DFT results

DFT-r2SCAN gives RbNi(CN)₂Br [No. 139] a largest atomic moment of 1.58 μB, a magnetisation of 0.00 T and a lead of parallel spins over the best other order of -4 meV per magnetic atom. DFT-PBEsol predicts that rocksalt barium monoselenide (uniaxial strain ∥ [111]: -2%) has a lowest optical phonon at the zone centre (negative if imaginary) of 107.6 cm⁻¹, a mean lattice thermal conductivity at 300 K of 8.537 W/(m K), a lattice thermal conductivity across the c axis at 300 K of 8.514 W/(m K), a lattice thermal conductivity along the c axis at 300 K of 8.585 W/(m K) and a mean lattice thermal conductivity at 300 K with a single isotope of each element of 8.757 W/(m K). VASP (PBE+U) gives the Ca dopant in GaN a level above the valence edge of 0.6873 eV, a barrier to hole capture of 0.0365 eV and a log10 of the hole capture coefficient of -5.40 cm³/s. r2SCAN+rVV10 predicts that Mg(HF)₂(BF₄)₂ [No. 14] (orbitals: B F H Mg) has a share of Mg s at the top of a free layer's filled states of 0.0 %, a share of B s at the bottom of a free layer's empty states of 9 %, a share of B p at the bottom of a free layer's empty states of 0.0 %, a share of F s at the bottom of a free layer's empty states of 12 %, a share of F p at the bottom of a free layer's empty states of 3 % and a share of H s at the bottom of a free layer's empty states of 16 %. r2SCAN+D4 gives CICl₄ [No. 139] a density of 2.21 g/cm³ and an energy above competing phases of 104 meV/atom. PBE+D3(BJ) predicts that a sheet of HfSnS2Se2 [P2/m] (1 layer) has a cleavage energy of 0.36 J/m2. at 0 K, r2SCAN gives KCaRhH6 [F-43m] a largest clamped Pockels coefficient r of 7.77 pm/V, a clamped n³r in the best direction of 52.5 pm/V and a largest clamped n³r over the permittivity along the field of 5.30 pm/V. r2SCAN+U predicts that stibivanite (VSb2O5) [C2/c] has a net magnetic moment of 0.00 μB/atom.